(110) BeZnS2 surface in Pmn21, t_film = 9.7 Å | DFT (r2SCAN) | surface ionization energy 5.85 eV
geikielite (MgTiO3) in R-3, (10-14) surface, ending in O over 2 O, from the bulk band edges | hybrid DFT (HSE06) | surface ionization energy 8.41 eV
(0001) Sc2Te3 surface in R-3c, t_film = 13.2 Å | HISS+SOC | surface ionization energy 6.09 eV
(110) MgCdZn2O4 surface in I-42m, top layer MgCdO2, then O, from the bulk band edges | DFT (r2SCAN) | surface ionization energy 5.34 eV
CrPO5, atomically thin sheet | mBEEF | ionization energy 7.99 eV
(112) AgCu2PS4 surface in I-42m, top layer 2 S, then S, from the bulk band edges | hybrid DFT (HSE06) | surface ionization energy 6.27 eV
(100) MgCd4Se5 surface in I-4, t_film = 14.4 Å | DFT (r2SCAN) | surface ionization energy 5.82 eV
(11-20) HfTeH2 surface in R3m, t_film = 5.3 Å | MS0 | surface ionization energy 4.99 eV
orthorhombic SrPbO3 in Pnma, (010) surface, ending in SrO over O, from the bulk band edges | DFT (r2SCAN) | surface ionization energy 4.58 eV
(0001) hexagonal Na3Bi surface in P63/mmc, top layer Na, then NaBi, from the bulk band edges | r²SCAN+rVV10 | surface ionization energy 2.91 eV
AlAsO4 in P3121, (01-12) surface | DFT (r2SCAN) | surface ionization energy 8.16 eV
(013) ZnMoTeO6 surface in P21212, top layer half a plane of O, then half a plane of Te, O (out of ZnO2), half a plane of O, Mo, O, O, half a plane of O, ZnO (out of ZnO2), half a plane of Te, ZnO2, half a plane of O and Mo, from the bulk band edges | hybrid DFT (HSE06) | surface ionization energy 7.60 eV
(021) SnS surface in Cmcm, top layer S, then Sn, from the bulk band edges | r²SCAN+rVV10 | surface ionization energy 5.42 eV; vs observed: SnS (Pnma): surface ionisation energy 4.71 eV (single crystal, 300 K, XPS)
(10-10) CmCl3 surface in P63/m, t_film = 12.7 Å | hybrid DFT (HSE06) | surface ionization energy 8.48 eV
(10-10) Na6CoS4 surface in P63mc, top layer Na, then 2 Na, from the bulk band edges | DFT (r2SCAN) | surface ionization energy 3.09 eV
(311) half-Heusler LiAlSi surface, top layer half a plane of Li, then Al, from the bulk band edges | hybrid DFT (HSE06) | surface ionization energy 3.38 eV
(0001) CsHf2N3 surface in P-3m1 | DFT (r2SCAN) | surface ionization energy 0.99 eV
(20-1) Cu2InGaTe2Se2 surface in C2, top layer CuInSe2, then Te, from the bulk band edges | r²SCAN+rVV10 | surface ionization energy 4.87 eV
LiVO3 in P-1, (100) surface | DFT (r2SCAN) | surface ionization energy 8.30 eV
(11-20) Ga4BAs4Sb surface in R3m, t_film = 5.9 Å | HISS | surface ionization energy 5.29 eV
In(SeO3)(OH) in P-1, (010) surface, top layer 2 O, then Se, from the bulk band edges | DFT (r2SCAN) | surface ionization energy 7.25 eV
(100) NbCl4 surface in C2/m, top layer Cl, then Cl and 2 Cl, from the bulk band edges | hybrid DFT (HSE06) | surface ionization energy 7.10 eV
C6H6CdN10O2S in P-1, (101) surface, ending in NS over N, from the bulk band edges | hybrid DFT (HSE06) | surface ionization energy 6.79 eV
AlSe, atomically thin sheet, +2% in-plane biaxial strain | rev-vdW-DF2 | ionization energy 6.02 eV